Calculated properties

Zr₃Ru (P4/mmm) / r²SCAN / r.m.s. velocity on the Fermi surface 4.52 10⁵ m/s
CaPdSn (Pnma) / r²SCAN, from the Fermi surface / average plasma frequency ω_p 3.86 eV
Sc₃AuBe₃Si₂ (P6̄) / r²SCAN / magnetic moment per atom 0.00 μ_B/atom
Co(VO)2(PO4)2·4H2O (I4/m) / r²SCAN+U / density 2.89 g/cc / energy above the convex hull of competing phases -8 meV per atom
Na3CoF6 (P21/c) / r²SCAN+U / calculated electronic band gap 2.53 eV
cubic InP (F4̄3m), -1.5% axial strain in the [111] direction / GGA-PBEsol / strain energy E_s 2.023 meV per atom / uniaxial normal stress (compression negative) -1.597 GPa
BeZn₃S₄ (P4̄3m) / GGA-PBEsol / effective mass of electrons 0.23 m₀
Cs4Ti3F13 (I-4m2) / r²SCAN+U / volume 18.7 Å3/atom